Simulation summary

r2SCAN+rVV10 predicts that Cd2TaF6 [P-1] has a bulk modulus of 22 GPa. r2SCAN gives Hf2Pd [I4/mmm] (NM calculation) a shear modulus of 57.6 GPa and a Young's modulus of 152 GPa. r2SCAN+U gives InVSbO6 [C2/c] a quadrupole coupling size (V) of 8.58 MHz, a highest NQR line (V) of 1.84 MHz, a field gradient Vzz (Sb) of -7.52 ×10²¹ V/m², a field gradient's asymmetry (Sb) of 0.71, a quadrupole coupling size (Sb) of 98.7 MHz and a highest NQR line (Sb) of 27.4 MHz. r2SCAN+U shifted to the HSE06 gap gives InAlCr2O6 [R3] a refractive index at 589 nm (across c) of 2.10 and a refractive index at 589 nm (along c) of 2.09.